First-principles data

a scheelite ZrGeO<sub>4</sub>(001) slab was studied in r2SCAN+rVV10, where its surface semilocal ionization energy equals 7.97 eV and its surface electron affinity at the semilocal level equals 3.36 eV.
Within r2SCAN+rVV10, an In<sub>2</sub>Ga<sub>2</sub>Sn<sub>5</sub>S<sub>16</sub>(0001) slab (#164) is found to have a surface semilocal ionization energy of 7.02 eV and a surface electron affinity at the semilocal level of 6.96 eV.
a TlAl<sub>2</sub>PS<sub>2</sub>(001) slab (#115) was studied in r2SCAN+rVV10, where its surface semilocal ionization energy equals 4.27 eV and its surface electron affinity at the semilocal level equals 2.37 eV.
a defect chalcopyrite ZnAl<sub>2</sub>Se<sub>4</sub>(102) slab (atoms: as cut) was studied in r2SCAN+rVV10, where its surface semilocal ionization energy equals 5.86 eV and its surface electron affinity at the semilocal level equals 2.96 eV.
a SrHg<sub>2</sub>F<sub>6</sub>(010) slab (#71) was studied in r²SCAN, where its surface semilocal ionization energy equals 7.60 eV and its surface electron affinity at the semilocal level equals 5.08 eV.
The (0001) surface of Ca3Pb2Bi2O12 (R-3) was studied in r2SCAN+rVV10, where its surface semilocal ionization energy equals 7.76 eV and its surface electron affinity at the semilocal level equals 6.01 eV.